Computed values

r²SCAN+rVV10 run on SbSiSe3 (R-3) finished: molar heat capacity at constant volume at 50 K = 49.5 J/(mol K), molar heat capacity at constant volume at 100 K = 83.5 J/(mol K), molar heat capacity at constant volume at 200 K = 107.0 J/(mol K), molar heat capacity at constant volume at 298 K = 115.5 J/(mol K), molar heat capacity at constant volume at 600 K = 122.0 J/(mol K), molar heat capacity at constant volume at 1000 K = 124.0 J/(mol K)
PBEsol run on LaSF (P4/nmm) finished: lowest zone-centre optic mode frequency (negative when imaginary) = 90.05 cm^-1, direction-averaged CLTE at room temperature = 12.84 ppm/°C, linear thermal expansivity normal to the c-axis at room temperature = 12.89 ppm/°C, linear expansion coefficient α∥c at room temperature = 12.72 ppm/°C, mean Gruneisen parameter ⟨γ⟩ (300 K) = 1.893, constant-pressure heat capacity (Cp) at room temperature = 70.35 J/(mol K)